{"formula": "SrSc2Te4", "sg": "Pnma", "xc": "DFT (r2SCAN)", "total spin moment [μB/formula unit]": 0.00}
{"formula": "Lu6Rh8O21", "sg": "C2/c", "xc": "DFT (r2SCAN)", "total spin moment [μB/formula unit]": 0.00}